Experiment gives Nb2C (hexagonal) a density of 7.8 g/cm³ (298 K). r2SCAN predicts that β-Nb2C in P-31m has a rigidity modulus of 126 GPa, a Young's modulus of elasticity of 323 GPa, a Poisson's ratio σ of 0.28, a crystallographic density D$_x$ of 7.80 g/cm3, a bulk modulus (K) of 250 GPa and a universal anisotropic index of 0.10.
r2SCAN gives Y$_6$SbP$_2$S$_3$ in No. 12 a rigidity modulus of 55.9 GPa, a Young's modulus of elasticity of 138 GPa, a Poisson's ratio σ of 0.23, a crystallographic density D$_x$ of 4.84 g/cm3, a bulk modulus (K) of 84.8 GPa and a universal anisotropic index of 0.61.
r2SCAN+U gives the strontium lanthanum iron oxide Sr$_3$LaFe$_4$O$_{12}$ in No. 229 a rigidity modulus of 99.1 GPa, a Young's modulus of elasticity of 250 GPa, a Poisson's ratio σ of 0.26, a crystallographic density D$_x$ of 5.85 g/cm3, a bulk modulus (K) of 173 GPa and a universal anisotropic index of 0.07.
r2SCAN gives CaY$_4$Rh$_5$ intermetallic in No. 123 a rigidity modulus of 37.7 GPa, a Young's modulus of elasticity of 101 GPa, a Poisson's ratio σ of 0.34, a crystallographic density D$_x$ of 7.59 g/cm3, a bulk modulus (K) of 103 GPa and a universal anisotropic index of 0.02.
r2SCAN+U predicts that Cu$_2$NiV$_3$P$_6$O$_{24}$ in No. 1 has a rigidity modulus of 45.7 GPa, a Young's modulus of elasticity of 123 GPa, a Poisson's ratio σ of 0.35, a crystallographic density D$_x$ of 3.56 g/cm3, a bulk modulus (K) of 131 GPa and a universal anisotropic index of 1.3.
r2SCAN predicts that the scandium rhodium indium boride Sc$_2$Rh$_5$InB$_2$ in No. 127 has a rigidity modulus of 94.6 GPa, a Young's modulus of elasticity of 245 GPa, a Poisson's ratio σ of 0.30, a crystallographic density D$_x$ of 8.91 g/cm3, a bulk modulus (K) of 200 GPa and a universal anisotropic index of 0.03.
r2SCAN predicts that the cobalt rhodium phosphide CoRhP in No. 216 has a rigidity modulus of 95.0 GPa, a Young's modulus of elasticity of 252 GPa, a Poisson's ratio σ of 0.33, a crystallographic density D$_x$ of 8.47 g/cm3, a bulk modulus (K) of 241 GPa and a universal anisotropic index of 1.4.
r2SCAN predicts that Pt12ZnSn3 in P4/mmm has a rigidity modulus of 73.9 GPa, a Young's modulus of elasticity of 200 GPa, a Poisson's ratio σ of 0.35, a crystallographic density D$_x$ of 18 g/cm3, a bulk modulus (K) of 225 GPa and a universal anisotropic index of 0.08.
r2SCAN gives TaNbW$_4$Mo$_2$ intermetallic in No. 115 a rigidity modulus of 123 GPa, a Young's modulus of elasticity of 321 GPa, a Poisson's ratio σ of 0.31, a crystallographic density D$_x$ of 15.4 g/cm3, a bulk modulus (K) of 276 GPa and a universal anisotropic index of 0.20.
r2SCAN predicts that the lithium molybdenum oxide LiMoO$_2$ in No. 2 has a rigidity modulus of 104 GPa and a Young's modulus of elasticity of 258 GPa.
r2SCAN predicts that Na4Ga3Ge3O12Br in P-43n has a rigidity modulus of 20.5 GPa, a Young's modulus of elasticity of 54.8 GPa, a Poisson's ratio σ of 0.34, a crystallographic density D$_x$ of 3.40 g/cm3, a bulk modulus (K) of 56.6 GPa and a universal anisotropic index of 0.50.
r2SCAN gives Cu$_3$Sr$_2$O$_2$Se$_2$ in No. 139 a rigidity modulus of 42.5 GPa, a Young's modulus of elasticity of 108 GPa, a Poisson's ratio σ of 0.27, a crystallographic density D$_x$ of 6.15 g/cm3, a bulk modulus (K) of 74.2 GPa and a universal anisotropic index of 0.31.